| formula | space group | method | result |
|---|---|---|---|
| GaAl2N3 | Imm2 | PET-OMAD-S (machine-learned potential) | lowest zone-center optical phonon frequency (negative if imaginary) 205.7 cm⁻¹; direction-averaged CLTE at room temperature 3.437 ×10⁻⁶ K⁻¹; Grüneisen γ(300 K) 0.785; isobaric heat capacity C_p at room temperature 97.74 J/(mol K); entropy S at T = 298.15 K 76.20 J/(mol K) |
| K3Ga2As2 | Immm | r2SCAN+rVV10 | energy above the convex hull 0.0 meV per atom; crystal binding energy relative to isolated atoms 2.68 eV atom⁻¹; DOS at E_F 0.27 per eV per atom; unrenormalized Sommerfeld coefficient γ_0 4.41 mJ/(mol K²); density 3.33 g/cm^3 |
| β-cuprous thiocyanate (CuSCN) | P63mc | r2SCAN | constant-volume heat capacity at 50 K 22.0 J/(mol K); constant-volume heat capacity at 100 K 44.4 J/(mol K); constant-volume heat capacity at 200 K 67.2 J/(mol K); constant-volume heat capacity at 298 K 77.2 J/(mol K); constant-volume heat capacity at 600 K 88.4 J/(mol K); constant-volume heat capacity at 1000 K 93.6 J/(mol K) |
| Ca3Mg2Ni7 | R-3m | r2SCAN | energy above the convex hull 68 meV per atom; crystal binding energy relative to isolated atoms 3.59 eV atom⁻¹; DOS at E_F 0.72 per eV per atom; unrenormalized Sommerfeld coefficient γ_0 20.4 mJ/(mol K²); density 5.12 g/cm^3 |